Calculations on NiAs-type ScTe (P63/mmc) (wavelength: 633, thickness: 10) with r2SCAN yield a reflectance difference between polarizations at 633 nm of 11 points.
Calculations on ScHf3N4 (Cmmm) with r2SCAN yield a reflectance difference between polarizations at 633 nm of 1 points, a mean imaginary relative permittivity ε″ due to interband transitions in the 800–2500 nm range of 6.9, an average C_abs/V of a small sphere in water (λ = 700–1350 nm) of 0.73 μm² per μm³ and an average C_abs/V of a small sphere in water (λ = 400–700 nm) of 65.2 μm² per μm³.
With r2SCAN, we obtain for MgSn6O12 (R-3) a reflectance difference between polarizations at 633 nm of 2 points, a mean imaginary relative permittivity ε″ due to interband transitions in the 800–2500 nm range of 2.4, an average C_abs/V of a small sphere in water (λ = 700–1350 nm) of 30.9 μm² per μm³ and an average C_abs/V of a small sphere in water (λ = 400–700 nm) of 2.9 μm² per μm³.